Calculated properties

orthorhombic Zr₂Zn₃Ga [Pmm2] by r2SCAN+SOC => unit-cell volume 102.2 Å³, number of atoms in the cell 6
Li2AuGe [F-43m] by DFT-PBE => unit-cell volume 246.2 Å³, number of atoms in the cell 16
orthorhombic Ag₄Au₃ [Immm] by DFT-r2SCAN => unit-cell volume (Z = 2) 243.0 Å³, volume per atom 17.36 Å³
rhombohedral YAgSeTe [R3̄m] by rMS-RPBEl => unit-cell volume (hexagonal axes, Z = 6) 659.4 Å³, volume per atom 27.48 Å³
tetragonal Zr₂PtGe₂ [P4/mbm] by PET-OMat-S (machine-learned potential) => unit-cell volume 180.1 Å³, number of atoms in the cell 10, volume per atom 18.01 Å³
Sc4InN5 [R-3m] by DFT-PBEsol => unit-cell volume (hexagonal axes, 30 atoms) 342.4 Å³, volume per atom 11.41 Å³
tetragonal Hf₂Ru [I4/mmm] by PET-OMAD-S (machine-learned potential) => unit-cell volume (6 atoms) 108.5 Å³, volume per atom 18.08 Å³
orthorhombic CdHg₃Te₄ [Amm2] by Stillinger-Weber (force field) => unit-cell volume (16 atoms) 583.2 Å³
tetragonal LaIrGa₅ [P4/mmm] by HSE03 => unit-cell volume 137.0 Å³, number of formula units Z 1, volume per atom 19.57 Å³
NaYAsBr [R3m] by PET-OMAD-S (machine-learned potential) => unit-cell volume (hexagonal axes, Z = 3) 317.5 Å³
tetragonal ZnTaNi₂ [P4/mmm] by DFT-HSE06 => unit-cell volume (Z = 1) 51.67 Å³
L11 PtAg [R-3m] by DFT-r2SCAN => unit-cell volume (hexagonal axes, Z = 3) 96.10 Å³
AsNbS4 [Cm] by PBE+D3(BJ) => unit-cell volume (Z = 2) 240.0 Å³
monoclinic RuNiSi₂ [P2₁] by DFT-PBE => unit-cell volume 99.13 Å³, number of formula units Z 2, volume per atom 12.39 Å³
sulvanite Cu3NbSe4 [P-43m] by r2SCAN+rVV10 => unit-cell volume 176.7 Å³, number of formula units Z 1, volume per atom 22.09 Å³
monoclinic Sc₃InN₄ [P2₁/m] by DFT-PBE => unit-cell volume 190.6 Å³, number of formula units Z 2
orthorhombic CsMgAgS₂ [Cmme] by PET-OMAD-S+D3(BJ) (machine-learned potential) => unit-cell volume (Z = 4) 489.9 Å³
orthorhombic NbAu₂Ga [Cmmm] by HSE03 => unit-cell volume (Z = 2) 136.8 Å³
monoclinic C₁₀H₁₀O₂S₂ [C2/c] by PET-OMAD-S+D3(BJ) (machine-learned potential) => unit-cell volume 932.9 Å³, number of atoms in the cell 96
rhombohedral Hg₂AsI [R3m] by DFT-PBE => unit-cell volume (hexagonal axes, 12 atoms) 443.1 Å³
C14 HfAl2 [P63/mmc] by DFT-r2SCAN => unit-cell volume 205.0 Å³, number of formula units Z 4
tetragonal YbThB₄C₄ [P4/m] by DFT-r2SCAN => unit-cell volume 107.7 Å³, number of atoms in the cell 10
orthorhombic B₃PAsSb [Imm2] by MS0 => unit-cell volume (Z = 2) 172.1 Å³, volume per atom 14.34 Å³
orthorhombic Y₂ThSiON₄ [Cmc2₁] by DFT-r2SCAN => unit-cell volume (36 atoms) 545.8 Å³